{"compound": "ordered Cs₀.₅Na₀.₅GaI₄", "space_group": "R3̄, no. 148", "method": "r²SCAN+rVV10", "energy above hull [meV/atom]": 0.0, "cohesive energy [eV/atom]": 2.59, "density [g/cm³]": 4.45, "formation energy with spin-orbit coupling [eV/atom]": -0.948}